First-principles data

La5Au4In (P4/mmm) | r²SCAN | shear modulus μ: 20.6 GPa | Young modulus: 55.9 GPa | ν: 0.36 | density ρ: 9.60 g/cc | modulus of hydrostatic compression: 66.8 GPa | elastic anisotropy index Aᵁ: 0.08
C14H18O6 (P-1) | r2SCAN+rVV10 | ΔE_hull: 161 meV/atom | atomisation energy per atom: 4.79 eV atom⁻¹ | density ρ: 1.50 g/cc
a-SiO2-La2O3-P2O5 (molar ratio 66.7:26:7.3) | r2SCAN+rVV10 (remark: a learned potential made the glass) | electronic dielectric constant: 3.03 | ε_s: 12.1
Ta2N(0001) covered by Ir2P(100) | r2SCAN+rVV10 | interfacial work of separation: 6.93 J/m^2 | shortest distance across the interface: 2.55 Å | Φ(Ir2P) − Φ(Ta2N): 0.39 eV
sodium yttrium sulfide (NaYS2) (R-3m), electrons | r2SCAN + SOC | Seebeck coefficient at 600 K and a carrier concentration of 1e+18 cm⁻³: -632 μV K⁻¹ | Seebeck coefficient at 600 K and a carrier concentration of 1e+19 cm⁻³: -434 μV K⁻¹ | Seebeck coefficient at 600 K and a carrier concentration of 1e+20 cm⁻³: -241 μV K⁻¹ | Seebeck coefficient at 600 K and a carrier concentration of 1e+21 cm⁻³: -87 μV K⁻¹
MnO6PdTe (P-31c), (10-12)-oriented surface, terminated by 2 O, with 2 O and PdTe beneath | r2SCAN+U | occupied surface-state energy relative to the VBM: 0.44 eV | bulk CBM minus lowest unoccupied surface-state energy: 0.32 eV | isotropic part of the surface stress tensor (positive for tension): 1.9 N/m
Ca6As2PN (P21/c) | HSE | computed smallest direct gap: 1.88 eV | computed electronic band gap E_g with SOC included: 1.87 eV
Au3Sn2 (P-3m1) | r²SCAN | L* (CIELAB colour): 90 | a*: 1 | colour coordinate b*: 0.00 | CIELAB chroma: 1
CaCu2O6Sr3 (Cm) | r2SCAN+U | volume per atom: 14.0 Å3/atom
O4VW (Pmn2_1) | TM (remark: doubtful: it includes the strain energy of another functional's geometry) | enthalpy of formation: -2.04 eV atom⁻¹
C3Hf2Ta2 (R-3m) | GGA-PBEsol | computed energy band gap: 0.00 eV
AlHfZr (P6_3/mmc) | MACE-MPA-0 (machine-learned potential) | enthalpy of formation: -0.30 eV atom⁻¹
Ca3Si2O6(OH)2·2H2O (Cc) | r²SCAN | H 1s orbital occupancy per atom: 0.4 | centre of gravity of the occupied H 1s states with respect to the top of the valence band: -6.72 eV | Si 3p orbital occupancy per atom: 0.9 | centre of gravity of the occupied Si 3p states with respect to the top of the valence band: -3.51 eV | O 2p orbital occupancy per atom: 5.2 | centre of gravity of the occupied O 2p states with respect to the top of the valence band: -2.44 eV
Bi2O2S3Sr2 (C2/m), missing Bi atom (v_Bi), under the most favorable growth conditions for the defect | r2SCAN with HSE06 band edges (remark: further charges may be stable) | ΔH_f (E_F = E_VBM + E_g/2): 2.23 eV
BeCl3Tl (C2/m) | r2SCAN+rVV10 | hole effective mass m_h* at 13° from the (100) normal: 1.4 m_e | b-axis hole mass m_h,b: 1.7 m_e | valence-band hole effective mass at an angle of 13° to c: 6.3 m_e
Al4GaInPd4 (C2/m) | CHGNet 0.3.0 (machine-learned potential) (remark: doubtful: it relaxed to a cell whose proportions differ from the given one's by over 8%) | lowest zone-centre optic mode frequency (negative when imaginary): 34.29 cm^-1
Al2HfO5 (Cmcm), holes | HSE06 + SOC | maximum S²σ/τ at room temperature: 14 ×10¹⁰ W/(m K² s) | maximum S²σ/τ at 600 K: 28 ×10¹⁰ W/(m K² s) | maximum S²σ/τ at 900 K: 35 ×10¹⁰ W/(m K² s)
IrRu (P-6m2), (11-20)-oriented surface, 5.4 Å thick | rev-vdW-DF2 | electron work function: 4.91 eV
Fr2KEuF6 (Fm-3m) | r²SCAN | ΔE_hull: 0.0 meV/atom | density ρ: 5.65 g/cc | formation energy E_f calculated with spin–orbit coupling (SOC): -3.363 eV atom⁻¹
B4Co11Y3 (P6/mmm) | r²SCAN | magnetization: 0.57 T [experimental value: saturation moment per atom 0.24 μB (Ce3Co11B4 type, 4.2 K, mean moment per Co atom)]
Tl2SiTe3 (P-1) | r2SCAN+rVV10 | density ρ: 6.39 g/cc | signed distance to the hull of all other phases (positive above): 39 meV/atom | atomisation energy per atom: 3.06 eV atom⁻¹
In4SSe5 (Pm), at the lattice parameters of Sc4Se5S | HSE | lowest zone-centre optic mode frequency (negative when imaginary): 27.84 cm^-1
Hf2CO (P4/nmm) | HSE | bulk elastic modulus: 231 GPa
GePd3 (Immm) | r²SCAN | shear modulus μ: 34.2 GPa | Young modulus: 95.9 GPa | ν: 0.40 | density ρ: 10.9 g/cc | modulus of hydrostatic compression: 160 GPa | elastic anisotropy index Aᵁ: 7.8